First-principles data

Task: estimate the r2SCAN meta-GGA result for trigonal Co₂Al₃ (P3̄m1, #164).
Answer: bulk elastic modulus 153 GPa

Task: estimate the r2SCAN meta-GGA result for tetragonal MgFePd₄Ga₂ (P4/mmm, #123).
Answer: iron 3d density of states at the Fermi energy per eV per iron atom 1.01, palladium 4d density of states at the Fermi energy per eV per palladium atom 0.28, gallium 4s density of states at the Fermi energy per eV per gallium atom 0.062 and gallium 4p density of states at the Fermi energy per eV per gallium atom 0.49

Q: What does r2SCAN meta-GGA give for orthorhombic Fe₃Al₂Si₄ (Cmcm, #63)?
A: The average Fe vibrational frequency ω_av is 264 cm-1, the average Al vibrational frequency ω_av is 310 cm-1 and the average Si vibrational frequency ω_av is 329 cm-1.

Q: What does r2SCAN meta-GGA give for Mn5Sn (Cmmm)?
A: The G is 46.7 GPa, the elastic modulus (E) is 117 GPa, the Poisson's ratio is 0.25, the theoretical density is 6.75 g/cm3, the B is 77.1 GPa and the elastic anisotropy index Aᵁ is 1.6.

Task: estimate the r2SCAN meta-GGA result for rhombohedral sodium hexanitrorhodate(III) (R3̄m, #166).
Answer: mean net atomic charge of Na from Bader analysis 0.91 e, mean net atomic charge of Rh from Bader analysis 1.18 e, mean net atomic charge of N from Bader analysis 0.50 e and mean net atomic charge of O from Bader analysis -0.57 e

Q: What does r²SCAN+rVV10 give for ScTe (P4/nmm)?
A: The ρλ product along the least favorable axis is 52.0 ×10⁻¹⁶ Ω m².

Task: estimate the r2SCAN meta-GGA result for orthorhombic Ba₃LaY₂Cu₆O₁₄ (Fmm2, #42).
Answer: mean net atomic charge of Ba from Bader analysis 1.55 e, mean net atomic charge of La from Bader analysis 2.15 e, mean net atomic charge of Y from Bader analysis 2.23 e, mean net atomic charge of Cu from Bader analysis 1.08 e and mean net atomic charge of O from Bader analysis -1.26 e

Task: estimate the r2SCAN meta-GGA result for monoclinic K₃Cd₂OsO₆ (C2/m, #12).
Answer: calculated smallest direct band-gap energy E_g,dir 1.26 eV and calculated band gap with SOC 1.12 eV

Task: estimate the r²SCAN with HSE06 band edges result for Zn vacancy in Mg2ZnO3 (P-3m1) (in the growth that favours it most).
Answer: defect formation energy at mid-gap 0.74 eV

Task: estimate the r²SCAN+rVV10 with HSE06 band edges result for the point defect Ge_In in tetragonal CuInGeSe₄ (I4̄, #82).
Answer: free-to-bound emission linewidth at 300 K (hole capture in charge state 0) 0.30 eV

Q: What does r2SCAN meta-GGA give for GdHg2 (P6/mmm)?
A: The bulk elastic modulus is 68 GPa.

Task: estimate the DFT (PBEsol) result for tetragonal Ti₂CoNi (I4/mmm, #139).
Answer: DOS within ~0.2 eV of E_F 1.300 states/eV per atom

Q: What does r²SCAN+rVV10 with HSE06 band edges give for single-layer phosphorene contacted by Pd (100) (remark: the sheet didn't stay whole; this method failed a lab check: a barrier's change between two contacts, against spectra)?
A: The n-type barrier height is 0.490 eV and the p-type barrier height is 1.03 eV.

Q: What does r2SCAN meta-GGA give for tetragonal ruthenium sesquisilicide?
A: The effective LO phonon energy ħω_LO is 33 meV.

Q: What does r2SCAN meta-GGA give for cubic Sm₃Au₃Bi₄ (I4̄3d, #220) (remark: 4f moments left out)?
A: The magnetic moment per atom is 0.00 μB/atom.

Q: What does r²SCAN+rVV10 give for the interface between Pt (111) and Ta₂O₅ (100) (remark: this method failed a lab check: a work of adhesion's change between two substrates)?
A: The ideal work of separation is 0.870 J/m^2, the interfacial work of adhesion (bounded above by 2γ of the metal) is 0.871 J/m^2 and the angle of contact is 126 degrees.

Q: What does r2SCAN meta-GGA give for orthorhombic Zr₈VSn₂ (Immm, #71)?
A: The V magnetic moment is -1.50 μ_B.

Q: What does r²SCAN+rVV10 give for rhombohedral ordered YTe₀.₇₅S₀.₂₅ (R3̄m, #166)?
A: The NN Y–S separation is 2.77 Å and the NN Y–Te separation is 3.01 Å.

Q: What does r²SCAN+U+rVV10 give for rhombohedral NaMnBr₃ (R3̄, #148)?
A: The EFG asymmetry (Br) is 0.34, the absolute value of eQV_zz/h at the bromine nucleus is 98.3 MHz and the highest nuclear quadrupole resonance frequency of bromine is 50.1 MHz.

Q: What does HSE06 hybrid DFT give for triclinic InFeF₆ (P1̄, #2) (-1.5% [112̄0] uniaxial strain, lateral dimensions fixed)?
A: The average nearest-neighbor distance ⟨d_NN⟩ is 1.949 Å, the min. F–1NN distance is 1.929 Å and the longest F–neighbour distance in the first coordination sphere is 2.080 Å.

Q: What does r²SCAN with HSE06 band edges give for the point defect V_Mg in orthorhombic Na₂Mg₂NiH₆ (Pnma, #62) (at the chemical potentials of the host's decomposition phases) (remark: further charges may be stable)?
A: The defect formation energy of the -1 charge state for E_F at the valence band edge is 2.98 eV and the defect formation energy of the -2 charge state for E_F at the valence band edge is 4.35 eV.

Q: What does MS-B86bl give for rhombohedral In₅PBi₂Sb₂ (R3m, #160) (remark: doubtful: it includes the strain energy of another functional's geometry)?
A: The ΔE_f is -0.04 eV atom⁻¹.

Q: What does r2SCAN meta-GGA give for monoclinic TaCo₄Ge₄ (P2₁, #4)?
A: The magnetic moment per atom is 0.00 μB/atom.

Task: estimate the r2SCAN meta-GGA result for tetragonal BaPt₂GaGe (I4mm, #107).
Answer: absolute value of eQV_zz/h at the gallium nucleus 20.6 MHz, highest nuclear quadrupole resonance frequency of gallium 10.3 MHz, Ge-site V_zz 4.67 ×10²¹ V/m², EFG asymmetry (Ge) 0.00, absolute value of eQV_zz/h at the germanium nucleus 22.1 MHz and highest nuclear quadrupole resonance frequency of germanium 3.69 MHz